With r2SCAN, we obtain for LaHfSbO6 in P-31c a bulk over shear modulus of 2.42, a longitudinal sound speed of 5.61 km/s, a transverse sound speed of 2.90 km/s, a mean sound speed of 3.24 km/s, a Debye temperature of 396 K and a minimum lattice thermal conductivity of 1.1 W/(m K).
With HSE06, we obtain for CsCO2N4 in P-1 a calculated least direct gap of 2.69 eV and a calculated band gap with spin-orbit coupling of 2.67 eV.
With r2SCAN, we obtain for ScSbO4 in P2_1/c (for T = 300 K) a frequency below which heat is carried in 100 nm grains (50%) of 122 cm-1 and a frequency below which heat is carried in 100 nm grains (90%) of 290 cm-1.
With r2SCAN, we obtain for In4SnBi in Pmmn an electrons per atom (filled shells, In 5s) of 1.4, a band centre from the Fermi level (filled shells, In 5s) of -4.40 eV, an electrons per atom (filled shells, In 5p) of 1.6, a band centre from the Fermi level (filled shells, In 5p) of -3.68 eV, an electrons per atom (filled shells, Sn 5s) of 1.5 and a band centre from the Fermi level (filled shells, Sn 5s) of -6.59 eV.
Calculations on Sn5Te4S in R3m with r2SCAN+rVV10 yield a net magnetic moment of 0.0 μB per atom.
Calculations on Gd3ScO6 in Cmc2_1 with Boltzmann equation in the hybrid HSE06 (remark: without scattering by spins) yield a ratio of the best direction's lattice thermal conductivity to the worst's at 300 K by the Boltzmann equation in HSE06 of 1.49, a lattice thermal conductivity in HSE06 at 300 K in the worst direction of 2.81 W/(m K) and a mean lattice thermal conductivity at 300 K by the Boltzmann equation in HSE06 of 3.34 W/(m K).
Calculations on the (010) surface of Mg2C3 in C2/m with r2SCAN yield a surface ionization energy of 4.2 eV.
Calculations on Tl2CeNpO6 in Fm-3m with HSE06 yield a calculated least direct gap of 2.53 eV.
Calculations on the TaNi2Al(110) surface in Fm-3m (6.3 Å slab) with HSEsol+SOC yield a work function of 4.5 eV.
Calculations on ScTa2Pt9 in P4/mmm with r2SCAN yield an elastic constant (C11) of 371 GPa, an elastic constant (C12) of 206 GPa, an elastic constant (C13) of 199 GPa, an elastic constant (C33) of 367 GPa, an elastic constant (C44) of 117 GPa and an elastic constant (C66) of 119 GPa.
Calculations on the (110) surface of TbCu4Ag in F-43m (ending in 2 Cu over TbCu2Ag) with r2SCAN yield a work function of 4.3 eV.
With r2SCAN, we obtain for Ca3Zn2In2 in Cmmm a reflectance (450 nm) of 57 %, a reflectance (550 nm) of 59 %, a reflectance (633 nm) of 69 % and a reflectance (650 nm) of 70 %.
With r2SCAN shifted to the HSE06 gap, we obtain for SrSnIrO6 in P-31c a refractive index at 589 nm (across c) of 3.14 and a refractive index at 589 nm (along c) of 2.42.
Calculations on Nb2Ag in Fmmm with r2SCAN yield a shear modulus of 53.6 GPa, a Young's modulus of 143 GPa, a Poisson ratio of 0.34, a density of 9.22 g/cm³, a hydrostatic bulk modulus of 148 GPa and a universal anisotropy index of 0.45.
With r2SCAN, we obtain for Mn2Pu5S12 in C2/m a net magnetic moment of 1.6 μB per atom.
With r2SCAN, we obtain for Zr_Ni⁰ (6-fold site) in LaZrNi8B2 in P6/mmm (simulation box of 36 atoms) a mean outward shift of the defect site's first shell of neighbours of 0.074 Å and a largest shift of a host atom of 0.256 Å.